Calculated properties

Calculations on melt-quenched amorphous germanium-silicon-tellurium (26 at.% Ge, 34 at.% Si and 40 at.% Te) with r2SCAN+rVV10 (remark: a learned potential made the glass) yield a vibrational specific heat (harmonic, T = 500 K) of 0.303 kJ/(kg K) and a vibrational specific heat (harmonic, T = 600 K) of 0.306 kJ/(kg K).
Calculations on melt-quenched amorphous Si20B10Li10O60 with r2SCAN+rVV10 (remark: a learned potential made the glass) yield a vibrational specific heat (harmonic, T = 500 K) of 1.14 kJ/(kg K) and a vibrational specific heat (harmonic, T = 600 K) of 1.22 kJ/(kg K).
With r2SCAN+rVV10, we obtain for melt-quenched amorphous Pb21.7Bi8.7Ba4.3Te8.7O56.5 (remark: a learned potential made the glass) a vibrational specific heat (harmonic, T = 500 K) of 0.261 kJ/(kg K) and a vibrational specific heat (harmonic, T = 600 K) of 0.266 kJ/(kg K).
With r2SCAN+rVV10, we obtain for melt-quenched amorphous Al29.7Mg11.2Sr7.8O27.2N24.1 (remark: a learned potential made the glass) a vibrational specific heat (harmonic, T = 500 K) of 0.845 kJ/(kg K) and a vibrational specific heat (harmonic, T = 600 K) of 0.883 kJ/(kg K).
With r2SCAN+rVV10, we obtain for melt-quenched amorphous silver-antimony-selenium-sulfur (20 at.% Ag, 23 at.% Sb, 7 at.% Se and 50 at.% S) (remark: a learned potential made the glass) a vibrational specific heat (harmonic, T = 500 K) of 0.342 kJ/(kg K) and a vibrational specific heat (harmonic, T = 600 K) of 0.344 kJ/(kg K).
Calculations on melt-quenched amorphous Sn21.9Zn17.2O60.9 with r2SCAN+rVV10 (remark: a learned potential made the glass) yield a vibrational specific heat (harmonic, T = 500 K) of 0.478 kJ/(kg K) and a vibrational specific heat (harmonic, T = 600 K) of 0.493 kJ/(kg K).
With r2SCAN+rVV10, we obtain for melt-quenched amorphous germanium-arsenic-tellurium (15 at.% Ge, 22 at.% As and 63 at.% Te) (remark: a learned potential made the glass) a vibrational specific heat (harmonic, T = 500 K) of 0.229 kJ/(kg K) and a vibrational specific heat (harmonic, T = 600 K) of 0.230 kJ/(kg K).
Calculations on amorphous Fe76P15B9 with r2SCAN (remark: a learned potential made the glass) yield a vibrational specific heat (harmonic, T = 500 K) of 0.494 kJ/(kg K) and a vibrational specific heat (harmonic, T = 600 K) of 0.502 kJ/(kg K).
With r2SCAN+rVV10, we obtain for melt-quenched amorphous Al12.7Hf8.7Si8.7Zr6.2O57.9N5.7 (remark: a learned potential made the glass) a vibrational specific heat (harmonic, T = 500 K) of 0.566 kJ/(kg K) and a vibrational specific heat (harmonic, T = 600 K) of 0.594 kJ/(kg K).
Calculations on amorphous Ta58Bi25Zn9Ti8 oxide with r2SCAN+rVV10 (remark: a learned potential made the glass) yield a vibrational specific heat (harmonic, T = 500 K) of 0.341 kJ/(kg K) and a vibrational specific heat (harmonic, T = 600 K) of 0.353 kJ/(kg K).
Calculations on melt-quenched amorphous antimony-selenium (35 at.% Sb and 65 at.% Se) with r2SCAN+rVV10 yield a vibrational specific heat (harmonic, T = 100 K) of 0.204 kJ/(kg K), a vibrational specific heat (harmonic, T = 150 K) of 0.233 kJ/(kg K), a vibrational specific heat (harmonic, T = 200 K) of 0.246 kJ/(kg K), a vibrational specific heat (harmonic, T = 250 K) of 0.253 kJ/(kg K), a vibrational specific heat (harmonic, T = 300 K) of 0.256 kJ/(kg K) and a vibrational specific heat (harmonic, T = 400 K) of 0.260 kJ/(kg K).
Calculations on melt-quenched amorphous antimony-selenium (56 at.% Sb and 44 at.% Se) with r2SCAN+rVV10 (remark: a learned potential made the glass) yield a vibrational specific heat (harmonic, T = 500 K) of 0.240 kJ/(kg K) and a vibrational specific heat (harmonic, T = 600 K) of 0.240 kJ/(kg K).
With r2SCAN+rVV10, we obtain for amorphous Si49Al34Mg17 oxide (remark: a learned potential made the glass) a vibrational specific heat (harmonic, T = 500 K) of 1.00 kJ/(kg K) and a vibrational specific heat (harmonic, T = 600 K) of 1.06 kJ/(kg K).
Calculations on amorphous Fe60Co24B16 with r2SCAN (remark: a learned potential made the glass; some cells are partly ordered) yield a vibrational specific heat (harmonic, T = 100 K) of 0.234 kJ/(kg K), a vibrational specific heat (harmonic, T = 150 K) of 0.329 kJ/(kg K), a vibrational specific heat (harmonic, T = 200 K) of 0.384 kJ/(kg K), a vibrational specific heat (harmonic, T = 250 K) of 0.418 kJ/(kg K), a vibrational specific heat (harmonic, T = 300 K) of 0.440 kJ/(kg K) and a vibrational specific heat (harmonic, T = 400 K) of 0.466 kJ/(kg K).
With r2SCAN, we obtain for amorphous nickel-tantalum-phosphorus (56 at.% Ni, 28 at.% Ta and 16 at.% P) (remark: a learned potential made the glass) a vibrational specific heat (harmonic, T = 100 K) of 0.161 kJ/(kg K), a vibrational specific heat (harmonic, T = 150 K) of 0.209 kJ/(kg K), a vibrational specific heat (harmonic, T = 200 K) of 0.235 kJ/(kg K), a vibrational specific heat (harmonic, T = 250 K) of 0.249 kJ/(kg K), a vibrational specific heat (harmonic, T = 300 K) of 0.258 kJ/(kg K) and a vibrational specific heat (harmonic, T = 400 K) of 0.268 kJ/(kg K).
With r2SCAN, we obtain for amorphous nickel-platinum-boron-phosphorus (44 at.% Ni, 31 at.% Pt, 18 at.% B and 7 at.% P) (remark: a learned potential made the glass) a vibrational specific heat (harmonic, T = 100 K) of 0.149 kJ/(kg K), a vibrational specific heat (harmonic, T = 150 K) of 0.191 kJ/(kg K), a vibrational specific heat (harmonic, T = 200 K) of 0.217 kJ/(kg K), a vibrational specific heat (harmonic, T = 250 K) of 0.233 kJ/(kg K), a vibrational specific heat (harmonic, T = 300 K) of 0.244 kJ/(kg K) and a vibrational specific heat (harmonic, T = 400 K) of 0.256 kJ/(kg K).